{"formula": "MgMnGa4Se8", "sg": "P-4", "xc": "r2SCAN+rVV10 and HSE06", "wavenumber of the highest-lying longitudinal polar phonon [cm-1]": 317}